According to DFT (PBEsol), BaHN (space group I4mm, No. 107) has a lowest zone-centre optic mode frequency (negative when imaginary) of 161.1 cm-1, an ε∞ (isotropic average) of 5.145 and a directionally averaged long-wavelength refractive index of 2.268.
At the MACE-MPA-0 (machine-learned potential) level, TaNbW2Mo8 (space group P-1, No. 2) shows a lowest zone-centre optic mode frequency (negative when imaginary) of 122.1 cm-1.
At the HSE06+D3(BJ) level, Y2H2SeS3 (space group Pm, No. 6) (+1.5% strain along [010], no Poisson relaxation) shows a lowest zone-centre optic mode frequency (negative when imaginary) of 56.56 cm-1.
At the MACE-MPA-0 (machine-learned potential) level, L-LiTa3O8 shows a lowest zone-centre optic mode frequency (negative when imaginary) of 45.73 cm-1.
At the PET-MAD-S 1.6 (machine-learned potential) level, platinum(II) sulfate (space group I-4, No. 82) shows a lowest zone-centre optic mode frequency (negative when imaginary) of 166.0 cm-1, an orientation-averaged phonon thermal conductivity at 300 K of 20.82 W/(m·K), a lattice thermal conductivity perpendicular to the c axis at 300 K of 28.25 W/(m·K), a c-axis phonon thermal conductivity κph at T = 300 K of 5.967 W/(m·K) and a directionally averaged lattice thermal conductivity at 300 K without isotope scattering of 20.95 W/(m·K).
According to MACE-MPA-0 (machine-learned potential), Sc4Au3Al (space group R-3m, No. 166) (P = 3 GPa) has a lowest zone-centre optic mode frequency (negative when imaginary) of 38.53 cm-1.
At the DFT (PBEsol) level, NaAlAsH (space group P63mc, No. 186) (P = 3 GPa) shows a lowest zone-centre optic mode frequency (negative when imaginary) of 70.12 cm-1, an ε∞ (isotropic average) of 6.869, a directionally averaged long-wavelength refractive index of 2.621 and a ne − no of -0.470.
According to PET-OMat-S (machine-learned potential), Be2CdPbSe4 (space group I-4, No. 82) has a lowest zone-centre optic mode frequency (negative when imaginary) of 48.97 cm-1.
At the vdW-DF2 level, RbKPdBr4 (space group Pmmm, No. 47) shows a lowest zone-centre optic mode frequency (negative when imaginary) of 57.08 cm-1.
At the HISS level, CaTi2Ir2 (space group I4/mmm, No. 139) shows a lowest zone-centre optic mode frequency (negative when imaginary) of 113.1 cm-1.
At the rev-vdW-DF2 level, WZ indium arsenide (+1.6% strain along [0001], no Poisson relaxation) shows a lowest zone-centre optic mode frequency (negative when imaginary) of 47.77 cm-1.
According to HSE06+D3, xenon difluoride (space group I4/mmm, No. 139) (P = 4 GPa) has a lowest zone-centre optic mode frequency (negative when imaginary) of 160.9 cm-1.
According to r2SCAN meta-GGA, Li2MgZnBi2 (space group P-4m2) (on the lattice of Li2MgZnSb2) has a lowest zone-centre optic mode frequency (negative when imaginary) of 43.05 cm-1.
According to DFT (PBEsol), CdO (space group I4/m) (+3.6% uniaxial strain along [100]) has a lowest zone-centre optic mode frequency (negative when imaginary) of 40.38 cm-1.
According to HSE06+D3(BJ), sulfur trioxide (space group P21/c, No. 14) (+2.25% equibiaxial strain in (001)) has a lowest zone-centre optic mode frequency (negative when imaginary) of 39.72 cm-1.
According to HSE06 hybrid DFT, InAsO2 (space group R-3m, No. 166) has a lowest zone-centre optic mode frequency (negative when imaginary) of -162.7 cm-1.